First-principles data

| Compound | Space group | Method | Result |
|---|---|---|---|
| Hf2SnGeO8 | Cmm2 | PET-OMat-S (machine-learned potential) | volume of the conventional unit cell (24 atoms) 286.4 Å³; volume per atom 11.93 Å³ |
| Na2Li3CuO4 | C2/m | DFT (r2SCAN) | volume of the conventional unit cell 218.0 Å³; number of atoms in the cell 20; volume per atom 10.90 Å³ |
| Hg3ZnS2Se2 | P3m1 | PET-MAD-S 1.6 (machine-learned potential) | volume of the conventional unit cell 209.2 Å³; number of formula units Z 1 |
| ZrTi3O8 | Pm | rigid-ion Morse (force field) | volume of the conventional unit cell 214.7 Å³; number of formula units Z 1 |
| Co2PtPdNi8 | Pm | PET-OMat-S (machine-learned potential) | volume of the conventional unit cell (12 atoms) 140.1 Å³ |
| Cs3RbTe2 | P-4m2 | vdW-DF3-opt1 | volume of the conventional unit cell 327.3 Å³; number of formula units Z 1; volume per atom 54.54 Å³ |
| AgHSe | Aem2 | DFT (LDA) | volume of the conventional unit cell 221.9 Å³; number of atoms in the cell 12; volume per atom 18.49 Å³ |
| rock-salt cadmium monoxide | - | DFT (PBEsol) | volume of the conventional unit cell 104.0 Å³; number of atoms in the cell 8 |
| UW2C2 | P-3m1 | DFT (r2SCAN) | volume of the conventional unit cell (Z = 1) 65.55 Å³ |
| TaBS | R-3m | rVV10 | volume of the conventional unit cell (hexagonal axes, 18 atoms) 257.1 Å³ |
| ScIn2Al2N5 | R3m | SevenNet-l3i5 (machine-learned potential) | volume of the conventional unit cell (hexagonal axes) 406.0 Å³; number of formula units Z 3 |
| Sr2TiMoS6 | I4/m | DFT (PBE) | volume of the conventional unit cell 426.2 Å³; number of atoms in the cell 20 |
| La3Rh3Ga8 | Immm | DFT (r2SCAN) | volume of the conventional unit cell (28 atoms) 539.6 Å³; volume per atom 19.27 Å³ |
| Sc5Cr2In4 | Pbam | DFT (PBE) | volume of the conventional unit cell 466.8 Å³; number of formula units Z 2; volume per atom 21.22 Å³ |
| Mo2Pt3Ni | P-6m2 | hybrid DFT (HSE06) | volume of the conventional unit cell 86.53 Å³; number of atoms in the cell 6 |
| C4H13N3NiO6V2 | P-1 | r²SCAN+rVV10 | volume of the conventional unit cell (Z = 2) 542.9 Å³; volume per atom 9.360 Å³ |